Calculated properties

compound	space group	system	method	result
orthorhombic AuAlTe$_{2}$	#72	electrons as charge carriers	r²SCAN+SOC	thermoelectric power (TEP) at 300 K with doping of 1e+18 per cubic centimetre -313 uV/K; thermoelectric power (TEP) at 300 K with doping of 1e+19 per cubic centimetre -136 uV/K; thermoelectric power (TEP) at 300 K with doping of 1e+20 per cubic centimetre -37 uV/K
tetragonal BaIr$_{2}$GaGe	#107	-	r2SCAN	wavelength of the dip in reflectivity 500 nm; R at the reflectance dip 40 %